Nb4 Ru5 Sc1 in P4/mmm, tetragonal | r2SCAN | states at the Fermi level 0.92 per eV per atom
F1 O2 Sb1 in Cc, monoclinic, Mo-on-Sb substitution | r²SCAN with HSE06 band edges (remark: further charges may be stable) | transition level above valence band (+1/0) 2.73 eV
N1 S3 Se4 Y8 in R-3m, rhombohedral | r2SCAN | permittivity at 633 nm (ε1) -4.9 | permittivity at 633 nm (ε2) 7.4
Br6 K1 Na1 Pb2 in R3, rhombohedral | HSE06 | computed band gap 3.5 eV
F1 Fe1 O1 in Pnma, orthorhombic | r²SCAN+U | bulk modulus 104 GPa
Ge4 Mg1 Sr2 Zn3 in P-4m2, tetragonal | r2SCAN | plasma frequency 4.91 eV | rms Fermi velocity 9.58 ×10⁵ m/s | resistivity times mean free path 22.1 ×10⁻¹⁶ Ω m² | lowest plasma frequency 1.42 eV | highest plasma frequency 5.92 eV | resistivity times mean free path along best axis 15.6 ×10⁻¹⁶ Ω m²
Ca1 Ga5 La4 in P4/mmm, tetragonal | r2SCAN | elastic constant (C11) 72.7 GPa | elastic constant (C12) 36.4 GPa | elastic constant (C13) 45.9 GPa | elastic constant (C33) 68.9 GPa | elastic constant (C44) 38.6 GPa | elastic constant (C66) 45.9 GPa
Ti2RuIr in Fm-3m | r2SCAN | net spin moment (with spin-orbit coupling) 0.19 μB per formula unit
CsTbGeS4 in P21 | r²SCAN+rVV10 (remark: 4f levels left out) | energy above hull 0.0 meV/atom | density 4.30 g/cm³ [experiment: CsTbGeS4 (orthorhombic): density = 4.282 g/cm³ (single crystal, calculated from X-ray cell)]
Al2 Mn1 Te4 in P-42m, tetragonal | r²SCAN with spin–orbit coupling | magnetic anisotropy constant -0.17 MJ/m³ | magnetic anisotropy energy -0.23 meV per magnetic atom
Ba2La2ZnW2O12 in R-3 | r2SCAN (remark: without LO-TO splitting) | highest zone-center phonon frequency 837 cm⁻¹
As1 P3 Sn2 Zn2 in C2, monoclinic | r2SCAN (remark: signs depend on the cell's orientation) | Pockels coefficient (r63) 1.70 pm/V | Pockels coefficient (r22) -0.13 pm/V
Mo2 Ta1 Ti1 in Fm-3m, cubic | r2SCAN | states at the Fermi level 1.19 per eV per atom
Au1 Cu2 Sn1 in I-4m2, tetragonal | LDA (remark: doubtful) | mean Fermi velocity 9.169 10⁵ m/s
B2 Mn1 O6 Ti1 in R-3, rhombohedral | r²SCAN+U | quadrupole coupling size (Ti) 7.67 MHz | highest NQR line (Ti) 1.64 MHz | field gradient Vzz (B) 2.76 ×10²¹ V/m² | field gradient's asymmetry (B) 0.00 | quadrupole coupling size (B) 2.71 MHz | highest NQR line (B) 1.36 MHz
HfZr2Ge2 in P4/mbm | linear response in r²SCAN | electron-phonon coupling λ in r2SCAN 0.43
Al1 Cr1 Ni1 O4 in P4122, tetragonal | r²SCAN+U and HSE06 | largest shear thickness coupling k2 0.0 % | largest clamped film e31f 0.02 C/m² | largest harvesting figure 0 GPa
O8 Pb1 Zr3 in I-42m, tetragonal | r²SCAN shifted to the HSE06 gap | refractive index at 589 nm (across c) 2.36 | refractive index at 589 nm (along c) 2.23
Cu1 K5 Sb2 in R-3m, rhombohedral | HSE06 with spin–orbit coupling | undoped conductivity over relaxation time (a, 900 K) 0.0015 ×10¹⁸ per Ω m s | undoped conductivity over relaxation time (c, 900 K) 0.0015 ×10¹⁸ per Ω m s
Ag3 Ca2 Ga4 In1 in P-4m2, tetragonal | r2SCAN | field gradient Vzz (Ca) 1.46 ×10²¹ V/m² | field gradient's asymmetry (Ca) 0.22 | quadrupole coupling size (Ca) 1.44 MHz | highest NQR line (Ca) 0.306 MHz | field gradient Vzz (In) -4.05 ×10²¹ V/m² | field gradient's asymmetry (In) 0.00
B1 O3 Yb1 in R-3c, rhombohedral, for T = 300 K | r2SCAN | cubic forces at classical thermal displacements percent of harmonic 14 | four phonon percent of heat carrying phonons scattering 6 | tunnelling percent of conductivity 5
AgGaSe2 in P-4m2 | r²SCAN and r²SCAN+rVV10 | electronic permittivity 8.34 | ionic permittivity 2.75 | refractive index 2.89 | birefringence 0.025 | reflectance below the gap 0.236 | electronic polarisability 16.6 Å³ per formula unit [experiment: AgGaSe2 (I-42d): size of the birefringence = 0.033 (single crystal, negative uniaxial); AgGaSe2 (chalcopyrite, I-42d): electronic permittivity = 6.8, refractive index = 2.57]
ScInF4 in C2/c, interstitial F | r²SCAN with HSE06 band edges | zero phonon line (electron capture at charge 0) 2.49 eV | classical barrier to nonradiative capture (electron capture at charge 0) 0.24 eV | emission peak if radiative (electron capture at charge 0) 1.13 eV | emission width at 300 K (electron capture at charge 0) 0.69 eV
Au1 Zn5 in P-62m, hexagonal, -1% biaxial strain parallel to (0001) | HSE06 | volume 15 Å³ per atom